Formula & Symmetry & Case & Method & Remark & Result \\
\hline
B₆P(10-11) covered by CuCl(110) & - & - & r2SCAN+rVV10 & - & shortest nearest-neighbour distance across the interface 1.86 angstrom; interface dipole -1.12 eV \\
Cu₃Ag₅ & P4mm, #99 & - & r2SCAN meta-GGA & - & plasma frequency 8.25 eV; rms Fermi velocity ⟨v_F²⟩^(1/2) 12.2 ×10⁵ m/s; bulk resistivity × electron mean free path 9.12 ×10⁻¹⁶ Ω m²; minimum unscreened plasma frequency 8.15 eV; ħω_p (max) 8.30 eV; product of bulk resistivity and mean free path (ρ0λ) along the optimal axis 8.71 ×10⁻¹⁶ Ω m² \\
MgV₄GaC₂(11-20) surface & P-6m2, #187 & 7.3 Å thin film & HSEsol & - & work function 3.6 eV \\
BSeCl & C2/m, #12 & - & r2SCAN+rVV10 & - & average atomic basin volume of boron from Bader analysis 6.3 Å³; average atomic basin volume of selenium from Bader analysis 33.9 Å³; average atomic basin volume of chlorine from Bader analysis 30.9 Å³ \\
BaSrSi & P4/nmm, #129 & - & r2SCAN meta-GGA & - & bulk modulus B 27 GPa \\
Sc₄SiS₃ & I4/mmm, #139 & - & SCAN+rVV10 & - & DOS within ~0.4 eV of EF 0.358 states/eV per atom \\
Cu₃MgV₄O₁₄ & P1, #1 & - & Boltzmann equation in r2SCAN+U+rVV10 & - & κC/(κP + κC) at room temperature (r2SCAN+U phonon BTE) 60.00 %; average phonon linewidth-to-frequency ratio at room temperature from the Boltzmann transport equation with r2SCAN+U 7.70 % \\
Th₂Ga₂Te & R-3m, #166 & - & r2SCAN+rVV10 & - & V/N 26 Å³ per atom \\
TiCoRhSi & F-43m, #216 & - & r2SCAN meta-GGA & - & optical dielectric constant (real part, 633 nm) 23; Im(ε) at 633 nm 14 \\
SiOF₂ & Pnna, #52 & - & r2SCAN+rVV10 & - & shortest Si–F bond length 1.57 angstrom; shortest Si–O bond length 1.61 angstrom \\
alpha-diarsenic triselenide & - & point defect Cuᵢ & HSE06 hybrid DFT & - & charge-state transition level (1+/1-) referenced to the VBM 1.76 eV; charge-state transition level (1+/1-) under the CBM 0.31 eV \\
Hf₄ZrS₈Te₂ & - & 2D sheet & DFT-LDA & - & calculated E_gap (HOMO-LUMO) 0.071 eV \\
SiO₂/4H-SiC(0001) interface with Ga on the Si site & - & 0.58 x 10^14 cm^-2 & r2SCAN meta-GGA & includes band bending; an idealized interface; this method failed its lab check & dopant-induced potential step at the SiO₂/SiC interface (positive when SiO₂ bands rise relative to SiC) 0.03 eV \\
Ir₂CrGa & I4/mmm, #139 & - & r2SCAN meta-GGA & - & Fermi-level density of states g(EF) in the presence of SOC 0.29 per eV per atom \\
Ca2Mn2Si4O11(OH)4·2H2O & C2 & - & r2SCAN+U & - & magnetic moment 0.2 Bohr magnetons per atom \\
Ti₄Ta₃NbC₈ & P-1, #2 & neutral point defect V_Ti (site 2 of 2), 32-atom host supercell & HSE06 hybrid DFT & - & DOS within ~0.4 eV of EF 0.185 states/eV per atom \\
Ca₃Cd₃CoO₈ & R-3m, #166 & - & r2SCAN+U & - & Vzz at the Co nucleus 14.1 ×10²¹ V/m²; asymmetry parameter η of the Co EFG tensor 0.00; unsigned quadrupole coupling constant (QCC) of Co 143 MHz; frequency of the uppermost Co NQR line 30.7 MHz \\
Se₂F & P1, #1 & 300 K & r2SCAN+rVV10 & - & phonon thermal conductivity along the a axis 0.51 W m⁻¹ K⁻¹; lattice contribution to the b-axis thermal conductivity 0.46 W m⁻¹ K⁻¹; phonon thermal conductivity parallel to c 0.71 W m⁻¹ K⁻¹ \\
InB₃N₄(11-20) surface & P3m1, #156 & 4.1 Å thin film & HSE06 hybrid DFT & - & VBM depth below vacuum 5.6 eV \\
Cs₃BiV₂O₈ & P-3m1, #164 & - & r2SCAN meta-GGA & - & Cs 5p electron count per atom (filled states) 5.9; mean energy of the filled cesium 5p states measured from the valence band edge -6.41 eV; Bi 6s electron count per atom (filled states) 1.7; mean energy of the filled bismuth 6s states measured from the valence band edge -7.43 eV; Bi 6p electron count per atom (filled states) 1.2; mean energy of the filled bismuth 6p states measured from the valence band edge -3.71 eV \\
Au(001)/tetragonal zirconia-type HfO₂(101) & - & - & r2SCAN+rVV10 & this method failed a lab check: a work of adhesion's change between two substrates & interfacial work of separation 0.810 J m⁻²; work of adhesion Wad (at most 2γ_metal) 0.815 J m⁻²; wetting angle θ 115 ° \\
Ga2S3 & Imm2 & - & r2SCAN meta-GGA & - & effective mass of electrons 0.28 m₀ \\
dimagnesium silicate & P-3m1, #164 & 300 K & r2SCAN meta-GGA & - & lattice contribution to the thermal conductivity along a within one grain of size 100 nm 5.2 W m⁻¹ K⁻¹; intragranular κ_lat along the b axis (grain size 100 nm) 5.2 W m⁻¹ K⁻¹; c-axis lattice thermal conductivity of a single 100 nm grain 11 W m⁻¹ K⁻¹ \\
Sr₅Ca₂ & C2/m, #12 & - & r2SCAN meta-GGA & - & V/N 53 Å³ per atom \\